DFT results

- Ba3AgIn3 (space group C2/m): DFT-r2SCAN number of electrons in occupied 5p states per Ba atom 6.0, Ba 5p-band center vs. E_F (occupied states) -14.08 eV, number of electrons in occupied 4d states per Ag atom 9.8, Ag 4d-band center vs. E_F (occupied states) -4.62 eV, number of electrons in occupied 5s states per In atom 1.5, In 5s-band center vs. E_F (occupied states) -5.19 eV
- Co2RhPt3 (space group Cmmm): DFT-r2SCAN number of electrons in occupied 3d states per Co atom 7.6, Co 3d-band center vs. E_F (occupied states) -2.82 eV, number of electrons in occupied 4d states per Rh atom 8.2, Rh 4d-band center vs. E_F (occupied states) -2.72 eV, number of electrons in occupied 5d states per Pt atom 9.0, Pt 5d-band center vs. E_F (occupied states) -3.75 eV
- Ho2Ni12As7 (space group P-6): DFT-r2SCAN number of electrons in occupied 5d states per Ho atom 2.4, number of electrons in occupied 3d states per Ni atom 8.9, Ni 3d-band center vs. E_F (occupied states) -2.14 eV, number of electrons in occupied 4s states per As atom 1.6, As 4s-band center vs. E_F (occupied states) -12.66 eV, number of electrons in occupied 4p states per As atom 3.8
- CaNiAs2 (space group I-4m2): DFT-r2SCAN number of electrons in occupied 3d states per Ni atom 8.9, Ni 3d-band center vs. E_F (occupied states) -2.05 eV, number of electrons in occupied 4s states per As atom 1.7, As 4s-band center vs. E_F (occupied states) -11.08 eV, number of electrons in occupied 4p states per As atom 3.9, As 4p-band center vs. E_F (occupied states) -3.18 eV
- Ba3Pd2Cu (space group Pnma): DFT-r2SCAN number of electrons in occupied 5p states per Ba atom 6.0, Ba 5p-band center vs. E_F (occupied states) -14.14 eV, number of electrons in occupied 4d states per Pd atom 9.7, Pd 4d-band center vs. E_F (occupied states) -2.70 eV, number of electrons in occupied 3d states per Cu atom 9.8, Cu 3d-band center vs. E_F (occupied states) -2.75 eV
- TiRhZnAl (space group F-43m): DFT-r2SCAN number of electrons in occupied 3d states per Ti atom 3.0, Ti 3d-band center vs. E_F (occupied states) -1.98 eV, number of electrons in occupied 4d states per Rh atom 8.4, Rh 4d-band center vs. E_F (occupied states) -3.14 eV, number of electrons in occupied 3d states per Zn atom 9.9, Zn 3d-band center vs. E_F (occupied states) -7.87 eV
- Na2PbF6 (sodium hexafluoroplumbate(IV)) (space group P-31m): DFT-r2SCAN number of electrons in occupied 6s states per Pb atom 0.8, occupied Pb 6s band center relative to the valence band maximum -5.46 eV, number of electrons in occupied 6p states per Pb atom 0.7, occupied Pb 6p band center relative to the valence band maximum -2.29 eV, number of electrons in occupied 2p states per F atom 5.6, occupied F 2p band center relative to the valence band maximum -0.83 eV
- Gd6Co2Ga (space group Immm): DFT-r2SCAN number of electrons in occupied 4s states per Ga atom 1.2, Ga 4s-band center vs. E_F (occupied states) -6.05 eV, number of electrons in occupied 4p states per Ga atom 2.5, Ga 4p-band center vs. E_F (occupied states) -1.50 eV
- C13H20ClGaN2O2 (space group P-1): r²SCAN+rVV10 number of electrons in occupied 4p states per Ga atom 0.9, occupied Ga 4p band center relative to the valence band maximum -4.79 eV, number of electrons in occupied 2p states per C atom 2.8, occupied C 2p band center relative to the valence band maximum -5.05 eV, number of electrons in occupied 2p states per O atom 4.7, occupied O 2p band center relative to the valence band maximum -3.90 eV
- DyFe4Si2 (space group Pnnm): DFT-r2SCAN number of electrons in occupied 5d states per Dy atom 2.5, Dy 5d-band center vs. E_F (occupied states) -2.73 eV, number of electrons in occupied 3d states per Fe atom 6.8, Fe 3d-band center vs. E_F (occupied states) -2.44 eV, number of electrons in occupied 3p states per Si atom 3.2, Si 3p-band center vs. E_F (occupied states) -3.53 eV
- Ag2Br13 (space group P-1): r²SCAN+rVV10 number of electrons in occupied 4d states per Ag atom 9.6, Ag 4d-band center vs. E_F (occupied states) -3.52 eV, number of electrons in occupied 4p states per Br atom 5.1, Br 4p-band center vs. E_F (occupied states) -2.15 eV
- LaPd8Pt4 (space group I4/mmm): DFT-r2SCAN number of electrons in occupied 5d states per Pt atom 8.9, Pt 5d-band center vs. E_F (occupied states) -3.33 eV
- Sc2TiZnO (space group P4/mmm): DFT-r2SCAN number of electrons in occupied 3d states per Sc atom 2.0, Sc 3d-band center vs. E_F (occupied states) -1.97 eV, number of electrons in occupied 3d states per Ti atom 3.0, Ti 3d-band center vs. E_F (occupied states) -1.46 eV, number of electrons in occupied 3d states per Zn atom 9.9, Zn 3d-band center vs. E_F (occupied states) -7.05 eV
- Hf2Pt9Zn (space group P4/mmm): DFT-r2SCAN number of electrons in occupied 5d states per Hf atom 2.9, Hf 5d-band center vs. E_F (occupied states) -3.80 eV, number of electrons in occupied 5d states per Pt atom 9.0, Pt 5d-band center vs. E_F (occupied states) -3.51 eV, number of electrons in occupied 3d states per Zn atom 10, Zn 3d-band center vs. E_F (occupied states) -7.00 eV
- Na3Ca3GaP4 (space group P63mc): DFT-r2SCAN number of electrons in occupied 4s states per Ga atom 1.0, occupied Ga 4s band center relative to the valence band maximum -7.59 eV, number of electrons in occupied 4p states per Ga atom 2.2, number of electrons in occupied 3p states per P atom 4.6, occupied P 3p band center relative to the valence band maximum -1.63 eV
- BaPd2S3 (space group P41212): DFT-r2SCAN number of electrons in occupied 5p states per Ba atom 6.0, occupied Ba 5p band center relative to the valence band maximum -12.92 eV, number of electrons in occupied 4d states per Pd atom 8.9, occupied Pd 4d band center relative to the valence band maximum -2.69 eV, number of electrons in occupied 3p states per S atom 4.8, occupied S 3p band center relative to the valence band maximum -2.85 eV
- K2TlUBr6 (space group C2/m): r²SCAN+U number of electrons in occupied 3p states per K atom 6.0, occupied K 3p band center relative to the valence band maximum -14.55 eV, number of electrons in occupied 6s states per Tl atom 2.0, occupied Tl 6s band center relative to the valence band maximum -5.15 eV, number of electrons in occupied 6p states per Tl atom 0.8, number of electrons in occupied 6d states per U atom 1.7
- C5H12ClNO2 (space group P21): r²SCAN+rVV10 number of electrons in occupied 2p states per N atom 3.9, occupied N 2p band center relative to the valence band maximum -6.96 eV, number of electrons in occupied 3p states per Cl atom 5.7, occupied Cl 3p band center relative to the valence band maximum -0.39 eV
- Rb2Mg2TeO6 (space group C2/m): DFT-r2SCAN number of electrons in occupied 4p states per Rb atom 6.0, occupied Rb 4p band center relative to the valence band maximum -9.61 eV, number of electrons in occupied 5s states per Te atom 0.7, occupied Te 5s band center relative to the valence band maximum -8.51 eV, number of electrons in occupied 5p states per Te atom 1.3, occupied Te 5p band center relative to the valence band maximum -4.54 eV
- Ca2Ga5Ge (space group Cmcm): DFT-r2SCAN number of electrons in occupied 4s states per Ga atom 1.1, Ga 4s-band center vs. E_F (occupied states) -6.88 eV, number of electrons in occupied 4p states per Ga atom 2.3, Ga 4p-band center vs. E_F (occupied states) -3.64 eV, number of electrons in occupied 4s states per Ge atom 1.3, Ge 4s-band center vs. E_F (occupied states) -8.97 eV
- TlCeNbO5 (space group C2/c): DFT-r2SCAN number of electrons in occupied 4f states per Ce atom 0.9, occupied Ce 4f band center relative to the valence band maximum -1.23 eV, number of electrons in occupied 4d states per Nb atom 2.6, occupied Nb 4d band center relative to the valence band maximum -3.19 eV, number of electrons in occupied 2p states per O atom 4.7, occupied O 2p band center relative to the valence band maximum -1.97 eV
- CdTcO4I (space group C2/m): DFT-r2SCAN number of electrons in occupied 5p states per I atom 5.5, occupied I 5p band center relative to the valence band maximum -1.23 eV
- Zr3Ti3NiSb2 (space group P-62m): DFT-r2SCAN number of electrons in occupied 5s states per Sb atom 1.5, Sb 5s-band center vs. E_F (occupied states) -10.37 eV, number of electrons in occupied 5p states per Sb atom 3.7, Sb 5p-band center vs. E_F (occupied states) -3.72 eV
- Y2Ga (space group Pnma): DFT-r2SCAN number of electrons in occupied 4d states per Y atom 1.9, Y 4d-band center vs. E_F (occupied states) -1.35 eV, number of electrons in occupied 4s states per Ga atom 1.2, Ga 4s-band center vs. E_F (occupied states) -6.09 eV, number of electrons in occupied 4p states per Ga atom 2.6, Ga 4p-band center vs. E_F (occupied states) -1.43 eV